Computed values

1. CuAuSi2 (No. 10): r2SCAN meta-GGA (remark: metallic, and in good metals electrons carry most of the heat) bulk over shear modulus 2.27, longitudinal sound speed 4.54 km/s, transverse sound speed 2.39 km/s, mean sound speed 2.67 km/s, Debye temperature 308 K, minimum lattice thermal conductivity 0.78 W/(m K)
2. Ba2BiSb2 (No. 71): r2SCAN+rVV10 bulk modulus 40 GPa
3. NaBaP (No. 189): r2SCAN meta-GGA powder d 26.5 pm/V, largest d with pump and harmonic polarised alike 38.4 pm/V, Miller ratio 0.105 pm/V
4. I4/mmm Ca4Bi2O(001) on Pn-3m SiC2N4(100): r2SCAN+rVV10 with HSE06 band edges valence offset (film less substrate) 3.74 eV, conduction offset (film less substrate) -0.90 eV
5. LaMnNi3Al (P-6m2): r2SCAN meta-GGA magnetic moment 0.68 μB/atom
6. Ag(111) on GeO2(101) (rutile structure): r2SCAN+rVV10 (remark: this method failed a lab check: a work of adhesion's change between two substrates) work of separation 1.04 J/m², work of adhesion (at most twice the metal's surface energy) 1.04 J/m², contact angle 99 degrees
7. Ca2SnO4 (calcium orthostannate) (No. 55), Ca_i: HSE06 hybrid DFT (remark: further charges may be stable) transition level above valence band (+2/0) 3.49 eV, transition level below conduction band (+2/0) 1.05 eV
8. ordered Ge0.5Si0.5 (No. 187): HSE06 hybrid DFT calculated band gap 0.90 eV [experiment: Ge0.5Si0.5 (alloy, amorphous): optical gap = 1.43 eV (film, hydrogenated a-Si,Ge:H, about 50 at.% Ge, magnetron sputtered, Tauc plot)]
9. Sb3Se4, neutral Se vacancy (6-fold site) in a sheet, 28-atom cell: BEEF-vdW (remark: doubtful: the average over energy may be far from the value at the Fermi level itself, and can even change the other way) density of states within about 0.4 eV of the Fermi level 0.225 states/eV per atom
10. NbMoPd (No. 129), ε_biax = +2% in the (001) plane: HSE06 hybrid DFT lowest optical phonon at the zone centre (negative if imaginary) 101.5 cm⁻¹
11. Li2CaGeO4 (lithium calcium germanate) (No. 121), (101)-oriented surface, terminated by a half layer of Ca, with O beneath, from the bulk band edges: HSE06 hybrid DFT surface ionization energy 5.96 eV
12. YPdAs2 (I4/mmm): r2SCAN meta-GGA formation energy -0.94 eV/atom
13. C10H8CoN6O4S2 (P-1), (011) surface, ending in half a plane of S over half a plane of CN, half a plane of Co, half a plane of CN, half a plane of S and HO: r2SCAN+rVV10 surface energy 0.27 J/m2
14. fcc Ag(111) on a trigonal CaMg2N2(0001) substrate: r2SCAN+rVV10 shortest distance across 2.72 Å, interface dipole 1.47 eV
15. Li3RuH7 (No. 136): r2SCAN meta-GGA energy above hull 0.0 meV/atom, cohesive energy 2.87 eV/atom, density 2.47 g/cm³
16. HoAl3(BO3)4 (holmium aluminum borate) (No. 155): r2SCAN meta-GGA (remark: signs depend on the cell's orientation) ions' part of the Pockels coefficient (r11) -0.66 pm/V, ions' part of the Pockels coefficient (r41) -0.12 pm/V